Simulation summary

* orthorhombic BaCu2SnSe4 in #40, (100)-oriented surface, terminated by half a layer of Ba, with Se beneath, from the bulk band edges: HSE CBM depth below vacuum 2.68 eV
* BaY2PtO5 in P4/mbm, (001) surface, ending in half a plane of O over BaPt, from the bulk band edges: HSE CBM depth below vacuum 1.23 eV
* monoclinic As5Te7I in #8, (20-1)-oriented surface, Te-terminated, with Te and As beneath, from the bulk band edges: HSE CBM depth below vacuum 4.17 eV
* monoclinic C12H8MnN4S2 in #15, (010)-oriented surface, terminated by 4 H (out of MnH4S2), with 2 C, 2 C, 2 C, 2 C, 2 H, C2N2, 2 H, MnS2 (out of MnH4S2) and 2 C beneath, from the bulk band edges: HSE CBM depth below vacuum 0.87 eV
* HfSn2S2Se4, neutral S vacancy in a sheet, 27-atom cell: r²SCAN (remark: doubtful) CBM depth below vacuum 5.27 eV
* CoGeTe in Pbca, (001) surface, ending in Te over Co, from the bulk band edges: r²SCAN CBM depth below vacuum 4.73 eV
* MgB2F8 in C2/m, sheet, 2 layers: PBEsol+D3(BJ) CBM depth below vacuum 2.28 eV
* SeS in P1, (001) surface, ending in half a plane of Se over S, S, Se and S, from the bulk band edges: HSE CBM depth below vacuum 3.38 eV
* La6RhGe2S14 in P1, (010) surface, ending in S over S and La, from the bulk band edges: r²SCAN CBM depth below vacuum 4.00 eV
* orthorhombic Ca2Ga2O5 in #46, (010)-oriented surface, terminated by half a layer of O, with O beneath, from the bulk band edges: r²SCAN CBM depth below vacuum 3.67 eV
* tetragonal MoO(PO4) in #85, (001)-oriented surface, O-terminated, with Mo and 4 O beneath, from the bulk band edges: r2SCAN+U+rVV10 CBM depth below vacuum 5.26 eV
* monoclinic CaNb2O6 in #12, (10-1)-oriented surface, O-terminated, with O and NbO beneath, from the bulk band edges: HSE CBM depth below vacuum 3.06 eV
* orthorhombic ordered CdS0.4Se0.6 in #44, (100)-oriented surface, 4.2 Å film: GGA-PBEsol CBM depth below vacuum 3.86 eV
* orthorhombic LaOS in #64, (100)-oriented surface, terminated by half a layer of S, with La beneath, from the bulk band edges: HSE CBM depth below vacuum 3.41 eV
* Ba2Cu2CoO2S2 in I4/mmm, (001) surface, ending in half a plane of Cu over S, from the bulk band edges: r²SCAN CBM depth below vacuum 4.11 eV
* monoclinic ordered ZnTe0.5S0.5 in #8, (010)-oriented surface, Zn2TeS-terminated, with Zn2TeS beneath, from the bulk band edges: r²SCAN CBM depth below vacuum 3.78 eV